At the r2SCAN meta-GGA level, IrNiY₂ (space group Fm3̄m) shows a formation energy of -0.63 eV/atom.